At the perturbation theory (r2SCAN) level, LuSc$_{5}$Au$_{6}$Sb$_{8}$ (I$\bar{4}$, tetragonal) (temperature: 600, bands: hse06, carriers: holes, doping: 19) shows an AMSET input high-frequency relative permittivity of 27.1.

At the perturbation theory (r2SCAN) level, Bi$_{3}$Se$_{4}$Br (C2/m, monoclinic) shows an AMSET input high-frequency relative permittivity of 11.4.

According to perturbation theory (r2SCAN), Au$_{2}$SbAsTe$_{2}$ (Cc, monoclinic) (temperature: 600, bands: hse06, carriers: holes, doping: 19) has an AMSET input high-frequency relative permittivity of 34.0.

According to perturbation theory (r2SCAN), Ag2MgSiTe4 (I-4, No. 82) (temperature: 900, bands: hse06, carriers: electrons, doping: 19) has an AMSET input high-frequency relative permittivity of 7.9.